Computed values

| Formula | Space group | Functional | Cell volume V [Å³] | Number of formula units Z |
|---|---|---|---|---|
| monoclinic Ge4SSe2Te | P2/m | SevenNet-l3i5 (machine-learned potential) | 186.1 | 1 |